Computed values

We ran PBEsol on CaLaNiCu [Amm2] and found that its unit-cell volume is 177.9 Å³, its number of atoms in the cell is 8 and its volume per atom is 22.24 Å³.
When HfZrSn2O8 [Pmmm, No. 47] is calculated with r2SCAN+rVV10, the volume of the unit cell (12 atoms) is 148.1 Å³.
We ran r2SCAN+rVV10 on La2FeS4 [P21/c, No. 14] and found that its volume of the unit cell is 665.8 Å³, its number of atoms in the cell is 28 and its volume per atom is 23.78 Å³.
When V6AlZn [Pm-3] is calculated with PBEsol, the unit cell volume (8 atoms) is 105.5 Å³.
We ran r2SCAN on SiC [P63/mmc, No. 194] and found that its volume of the unit cell is 33.24 Å³, its number of atoms in the cell is 4 and its volume per atom is 8.311 Å³.
When D03 LaMg3 is calculated with r2SCAN+rVV10, the conventional cell volume (16 atoms) is 418.2 Å³.
We ran PET-MAD-S 1.6 (machine-learned potential) on Cu2HgSiSe4 [I-4] and found that its conventional cell volume is 362.9 Å³ and its number of formula units Z is 2.
When MgCdSn2P4 [I-4, No. 82] is calculated with r2SCAN+D3(BJ)-ATM, the unit cell volume is 399.3 Å³ and the number of atoms in the cell is 16.
When CdZn3Se4 [Cm, No. 8] is calculated with PET-OMAD-S (machine-learned potential), the volume of the unit cell is 380.2 Å³ and the number of atoms in the cell is 16.
We ran MACE-MPA-0 (machine-learned potential) on HfZrO4 [Pc, No. 7] and found that its volume of the conventional unit cell (12 atoms) is 138.5 Å³.
When HfZr2Ti3Sn3 [Amm2] is calculated with r2SCAN, the cell volume V (Z = 2) is 372.9 Å³.
We ran HSE06+D3 on InSb2S4I [C2/m, No. 12] and found that its cell volume V is 375.5 Å³ and its number of formula units Z is 2.